Computed values

Q: What does r2SCAN+rVV10 give for Cs$_4$CmO$_4$ (C2/m)?
A: The splitting between the top valence band and the next same-spin band is 0.25 eV.

Task: estimate the HSE result for MnNiSn (P63/mmc) (on the lattice of MnNiGe).
Answer: calculated electronic band gap 0.00 eV